First-principles data

[r²SCAN+rVV10] amorphous Zr87Ti13 oxide (remark: a learned potential made the glass): harmonic phonon specific heat at 100 K = 0.179 J/(g K), harmonic phonon specific heat at 150 K = 0.287 J/(g K), harmonic phonon specific heat at 200 K = 0.372 J/(g K), harmonic phonon specific heat at 250 K = 0.434 J/(g K), harmonic phonon specific heat at room temperature = 0.479 J/(g K), harmonic phonon specific heat at 400 K = 0.536 J/(g K)
[r²SCAN+rVV10] melt-quenched amorphous Si53C30H10N7 (2.502 g/cm3) (remark: a learned potential made the glass): harmonic phonon specific heat at 100 K = 0.199 J/(g K), harmonic phonon specific heat at 150 K = 0.374 J/(g K), harmonic phonon specific heat at 200 K = 0.531 J/(g K), harmonic phonon specific heat at 250 K = 0.663 J/(g K), harmonic phonon specific heat at room temperature = 0.770 J/(g K), harmonic phonon specific heat at 400 K = 0.920 J/(g K)
[r²SCAN+rVV10] melt-quenched amorphous 52.8SiO2–32.1BaO–11.4GeO2–3.6B2O3 (mol%) (remark: a learned potential made the glass): harmonic phonon specific heat at 500 K = 0.596 J/(g K), harmonic phonon specific heat at 600 K = 0.626 J/(g K)
[r²SCAN+rVV10] melt-quenched amorphous 69.4SiO2–17.6Al2O3–12.9ZrO2 (mol%) (remark: a learned potential made the glass; the cells have voids): harmonic phonon specific heat at 500 K = 0.890 J/(g K), harmonic phonon specific heat at 600 K = 0.943 J/(g K)
[r²SCAN+rVV10] amorphous Ge23Sb11Se42S24 (remark: a learned potential made the glass): harmonic phonon specific heat at 500 K = 0.342 J/(g K), harmonic phonon specific heat at 600 K = 0.345 J/(g K)
[r²SCAN+rVV10] melt-quenched amorphous 50.4In2O3–22.6SiO2–15SnO2–12ZnO (mol%) (remark: a learned potential made the glass): harmonic phonon specific heat at 100 K = 0.175 J/(g K), harmonic phonon specific heat at 150 K = 0.254 J/(g K), harmonic phonon specific heat at 200 K = 0.315 J/(g K), harmonic phonon specific heat at 250 K = 0.361 J/(g K), harmonic phonon specific heat at room temperature = 0.394 J/(g K), harmonic phonon specific heat at 400 K = 0.438 J/(g K)
[r²SCAN] a-Co82B12Ta6 (remark: a learned potential made the glass): harmonic phonon specific heat at 500 K = 0.394 J/(g K), harmonic phonon specific heat at 600 K = 0.399 J/(g K)
[r²SCAN+rVV10] melt-quenched amorphous Sb49Te32S19 (remark: a learned potential made the glass): harmonic phonon specific heat at 100 K = 0.182 J/(g K), harmonic phonon specific heat at 150 K = 0.206 J/(g K), harmonic phonon specific heat at 200 K = 0.217 J/(g K), harmonic phonon specific heat at 250 K = 0.223 J/(g K), harmonic phonon specific heat at room temperature = 0.226 J/(g K), harmonic phonon specific heat at 400 K = 0.229 J/(g K)
[r²SCAN+rVV10] melt-quenched amorphous Si25Se60Te15 (remark: a learned potential made the glass): harmonic phonon specific heat at 500 K = 0.327 J/(g K), harmonic phonon specific heat at 600 K = 0.330 J/(g K)
[r²SCAN+rVV10] melt-quenched amorphous 56.2In2O3–43.8MgO (mol%) (remark: a learned potential made the glass): harmonic phonon specific heat at 500 K = 0.481 J/(g K), harmonic phonon specific heat at 600 K = 0.495 J/(g K)
[r²SCAN+rVV10] amorphous Si65N30O5 at 2.504 g/cm³ (remark: a learned potential made the glass): harmonic phonon specific heat at 500 K = 0.902 J/(g K), harmonic phonon specific heat at 600 K = 0.947 J/(g K)
[r²SCAN] a-Fe56Ni27B17 (remark: a learned potential made the glass): harmonic phonon specific heat at 100 K = 0.237 J/(g K), harmonic phonon specific heat at 150 K = 0.332 J/(g K), harmonic phonon specific heat at 200 K = 0.388 J/(g K), harmonic phonon specific heat at 250 K = 0.421 J/(g K), harmonic phonon specific heat at room temperature = 0.443 J/(g K), harmonic phonon specific heat at 400 K = 0.468 J/(g K)
[r²SCAN+rVV10] melt-quenched amorphous Ge38S38Te24 (remark: a learned potential made the glass): harmonic phonon specific heat at 500 K = 0.344 J/(g K), harmonic phonon specific heat at 600 K = 0.347 J/(g K)
[r²SCAN+rVV10] melt-quenched amorphous Ge16Sn12Se72 (remark: a learned potential made the glass): harmonic phonon specific heat at 100 K = 0.210 J/(g K), harmonic phonon specific heat at 150 K = 0.250 J/(g K), harmonic phonon specific heat at 200 K = 0.269 J/(g K), harmonic phonon specific heat at 250 K = 0.280 J/(g K), harmonic phonon specific heat at room temperature = 0.286 J/(g K), harmonic phonon specific heat at 400 K = 0.293 J/(g K)
[r²SCAN] a-Ni50W24Ir14B12 (remark: a learned potential made the glass): harmonic phonon specific heat at 500 K = 0.235 J/(g K), harmonic phonon specific heat at 600 K = 0.238 J/(g K)
[r²SCAN+rVV10] melt-quenched amorphous Si0.79B0.21O1.378N0.345 (remark: a learned potential made the glass; the cells have voids): harmonic phonon specific heat at 100 K = 0.246 J/(g K), harmonic phonon specific heat at 150 K = 0.398 J/(g K), harmonic phonon specific heat at 200 K = 0.531 J/(g K), harmonic phonon specific heat at 250 K = 0.646 J/(g K), harmonic phonon specific heat at room temperature = 0.744 J/(g K), harmonic phonon specific heat at 400 K = 0.898 J/(g K)
[r²SCAN+rVV10] melt-quenched amorphous 85HfO2–15TiO2 (mol%) (remark: a learned potential made the glass): harmonic phonon specific heat at 500 K = 0.349 J/(g K), harmonic phonon specific heat at 600 K = 0.361 J/(g K)
[r²SCAN] a-Co50Fe21Si17Nb12 (remark: a learned potential made the glass): harmonic phonon specific heat at 100 K = 0.224 J/(g K), harmonic phonon specific heat at 150 K = 0.309 J/(g K), harmonic phonon specific heat at 200 K = 0.354 J/(g K), harmonic phonon specific heat at 250 K = 0.380 J/(g K), harmonic phonon specific heat at room temperature = 0.396 J/(g K), harmonic phonon specific heat at 400 K = 0.413 J/(g K)
[r²SCAN+rVV10] melt-quenched amorphous Ge46Si15Se34Te5 (remark: a learned potential made the glass): harmonic phonon specific heat at 500 K = 0.342 J/(g K), harmonic phonon specific heat at 600 K = 0.345 J/(g K)
[r²SCAN] amorphous Co60Al19B14Si7 (remark: a learned potential made the glass): harmonic phonon specific heat at 500 K = 0.535 J/(g K), harmonic phonon specific heat at 600 K = 0.545 J/(g K)
[r²SCAN+rVV10] melt-quenched amorphous 85.7SiO2–14.3Y2O3 (mol%) (remark: a learned potential made the glass): harmonic phonon specific heat at 100 K = 0.239 J/(g K), harmonic phonon specific heat at 150 K = 0.366 J/(g K), harmonic phonon specific heat at 200 K = 0.469 J/(g K), harmonic phonon specific heat at 250 K = 0.553 J/(g K), harmonic phonon specific heat at room temperature = 0.621 J/(g K), harmonic phonon specific heat at 400 K = 0.724 J/(g K)
[r²SCAN] a-Fe69B18Al8Hf5 (remark: a learned potential made the glass): harmonic phonon specific heat at 100 K = 0.213 J/(g K), harmonic phonon specific heat at 150 K = 0.304 J/(g K), harmonic phonon specific heat at 200 K = 0.359 J/(g K), harmonic phonon specific heat at 250 K = 0.393 J/(g K), harmonic phonon specific heat at room temperature = 0.416 J/(g K), harmonic phonon specific heat at 400 K = 0.442 J/(g K)
[r²SCAN+rVV10] amorphous Al82Si18 oxynitride with 50% N (remark: a learned potential made the glass): harmonic phonon specific heat at 500 K = 0.999 J/(g K), harmonic phonon specific heat at 600 K = 1.06 J/(g K)
[r²SCAN+rVV10] melt-quenched amorphous 80.5In2O3–16.5SnO2–3.1ZnO (mol%) (remark: a learned potential made the glass): harmonic phonon specific heat at 100 K = 0.164 J/(g K), harmonic phonon specific heat at 150 K = 0.237 J/(g K), harmonic phonon specific heat at 200 K = 0.293 J/(g K), harmonic phonon specific heat at 250 K = 0.333 J/(g K), harmonic phonon specific heat at room temperature = 0.362 J/(g K), harmonic phonon specific heat at 400 K = 0.397 J/(g K)